Ba2GeSe4 in Ama2 by r2SCAN+rVV10 (remark: without LO-TO splitting) => highest Γ-point phonon frequency 279 cm⁻¹
Sb(0001)/BAs(110) interface by r2SCAN+rVV10 => interface spacing 2.36 Å
TaSi2(10-10) (P6422)/AlP(110) (F-43m) contact by r2SCAN+rVV10 with HSE06 band edges (remark: this method failed a lab check: a barrier's change between two metals on one substrate) => electron barrier height 0.88 eV, hole barrier height 1.39 eV
Sr3MoN4 in Pmn21 by r2SCAN => shear modulus 15.0 GPa, elastic modulus (E) 42.3 GPa, Poisson's ratio 0.41, mass per unit volume 4.47 g/cm3, incompressibility K 73.1 GPa, elastic anisotropy (universal index) 12
K2Sm2PaSe6 in C2/m by r2SCAN+rVV10 => density of states effective mass for electrons 1.5 m₀, effective density of states in the conduction band at 300 K 4.4e+19 cm⁻³, gap to the next-higher conduction band in the same spin channel 0.03 eV, ΔE from CBM to opposite-spin CBM 0.09 eV, hole DOS effective mass 12 m₀, Nv at 300 K 1.1e+21 cm⁻³
RhIr2CoY2 in C2/m by HSE06 => mean atomic volume 16.8 Å³/atom
Cs3KAu2AsP in Pm, +1% biaxial strain in the (001) plane by DD-r2SCANH => calculated Eg (direct) 1.892 eV
TaRh2Cu in P4/mmm by r2SCAN => L* value 81, a* 0.00, CIELAB b* -3, metric chroma C*ab 3
Zr2HfN in Cmc21 by G0W0 from r2SCAN => G0W0 electron lifetime at 2 eV 5.1 fs, inelastic mean free path of electrons at 2 eV from one-shot GW 1.6 nm, inelastic mean free path of electrons at 5 eV from one-shot GW 0.4 nm, hot-hole lifetime at 2 eV (G0W0) 2.3 fs, G0W0 hole inelastic mean free path at 2 eV 0.52 nm
Pb2V2O11Se2 in P-1 by r2SCAN+rVV10 => energy required to separate the solid into free neutral atoms 4.85 eV atom⁻¹
FeRuIr in P3m1 by r2SCAN => bulk modulus K 272 GPa
HfSrTe3 in C2/m, at 600 K by r2SCAN+rVV10 => third- to second-order force ratio F3/F2 in percent at classical thermal displacements 28, % of heat-carrying phonon scattering from 4ph processes 11, coherence contribution to lattice thermal conductivity in percent 19